Simulation summary

When baghdadite (Ca3ZrSi2O9) is calculated with r²SCAN+rVV10, the conventional cell volume (Z = 4) is 774.6 Å³ and the volume per atom is 12.91 Å³. We ran PET-OMat-S (machine-learned potential) on monoclinic TiWAl6 (C2/m) and found that its conventional cell volume (16 atoms) is 246.5 Å³. When orthorhombic Zr5In (Cmmm) is calculated with r2SCAN, the conventional cell volume is 273.2 Å³ and the number of atoms in the cell is 12. When rhombohedral CsRbCl2 (R-3m) is calculated with PBE, the conventional cell volume (hexagonal axes) is 490.1 Å³ and the number of formula units Z is 3. We ran LAK on tetragonal Sc2VPO8 (I-4m2) and found that its conventional cell volume is 272.9 Å³, its number of formula units Z is 2 and its volume per atom is 11.37 Å³. We ran r2SCAN on Y3ZrCu4 (P4/mmm) and found that its conventional cell volume is 158.9 Å³ and its number of formula units Z is 1. We ran r2SCAN on rhombohedral SrCa2Tl4O9 (R32) and found that its conventional cell volume (hexagonal axes) is 740.8 Å³ and its number of formula units Z is 3. When InGa3Se4 (P2/m) is calculated with rVV10, the conventional cell volume is 432.6 Å³, the number of atoms in the cell is 16 and the volume per atom is 27.04 Å³. We ran PET-OMAD-S (machine-learned potential) on hexagonal PdTe (P6_3mc) (remark: doubtful: it relaxed to a cell whose proportions differ from the given one's by over 8%) and found that its conventional cell volume is 106.3 Å³ and its number of formula units Z is 2. We ran PBEsol on Ti4C3N (Pm-3m) and found that its conventional cell volume is 77.80 Å³, its number of formula units Z is 1 and its volume per atom is 9.725 Å³. We ran r²SCAN+SOC on rhombohedral VSiC2 (R3m) and found that its conventional cell volume (hexagonal axes) is 131.0 Å³, its number of atoms in the cell is 12 and its volume per atom is 10.91 Å³. We ran HSE06 on monoclinic Al4N3P (Pm) and found that its conventional cell volume (8 atoms) is 99.49 Å³. When monoclinic SrMnN2 (P2_1/c) is calculated with r2SCAN, the conventional cell volume is 230.7 Å³ and the number of formula units Z is 4. We ran PET-OMAD-S (machine-learned potential) on W7Mo (Pm-3) and found that its conventional cell volume is 127.2 Å³ and its number of atoms in the cell is 8. When Rb3In2As3 (P-62m) is calculated with r²SCAN+rVV10, the conventional cell volume is 276.5 Å³, the number of atoms in the cell is 8 and the volume per atom is 34.56 Å³. We ran PBE on cubic KBaPt4 (F-43m) and found that its conventional cell volume (24 atoms) is 499.9 Å³ and its volume per atom is 20.83 Å³. We ran MACE-MPA-0 (machine-learned potential) on Y2ZrN3 (I4/mmm) and found that its conventional cell volume (12 atoms) is 165.9 Å³. When tetragonal Ni2AuAg3 (P4/mmm) is calculated with EAM (force field), the conventional cell volume is 91.76 Å³ and the number of atoms in the cell is 6. We ran r2SCAN on monoclinic Ba2As2O7 (C2) and found that its conventional cell volume is 404.1 Å³, its number of formula units Z is 2 and its volume per atom is 18.37 Å³. We ran r²SCAN+SOC on tetragonal PtAgCu6 (P4/mmm) and found that its conventional cell volume is 101.6 Å³ and its number of formula units Z is 1. When orthorhombic TiZrS3O (Amm2) is calculated with SevenNet-l3i5 (machine-learned potential), the conventional cell volume (12 atoms) is 229.4 Å³. We ran r²SCAN+SOC on tetragonal GaGe2Bi (I-42d) and found that its conventional cell volume (16 atoms) is 440.9 Å³. When tetragonal TiNiCu (I4mm) is calculated with r²SCAN-L, the conventional cell volume is 76.88 Å³, the number of formula units Z is 2 and the volume per atom is 12.81 Å³. We ran MACE-MPA-0 (machine-learned potential) on SrMgO4 (C2) and found that its conventional cell volume is 152.3 Å³ and its number of atoms in the cell is 12. When orthorhombic RuOs2O6 (Pbcn) is calculated with r2SCAN, the conventional cell volume (36 atoms) is 370.4 Å³. We ran r²SCAN+rVV10 on In9RhTe8 (R-3) and found that its conventional cell volume (hexagonal axes) is 1536 Å³ and its number of formula units Z is 3. When orthorhombic In2GaP3 (Imm2) is calculated with LDA, the conventional cell volume (Z = 2) is 275.6 Å³. When YCo2B2 (I4/mmm) is calculated with r2SCAN, the conventional cell volume (Z = 2) is 117.5 Å³ and the volume per atom is 11.75 Å³. When cubic HfZrWIr (F-43m) is calculated with r²SCAN-L, the conventional cell volume (16 atoms) is 287.5 Å³. When In2AlTeSe2 (Cm) is calculated with HSE06+D3, the conventional cell volume (24 atoms) is 732.5 Å³. We ran GFN1-xTB (tight binding) on W2S3Se (P-3m1) and found that its conventional cell volume is 209.4 Å³ and its number of formula units Z is 2. When tetragonal NaZn(OH)3 (P4_2bc) is calculated with r²SCAN+rVV10, the conventional cell volume (64 atoms) is 592.6 Å³.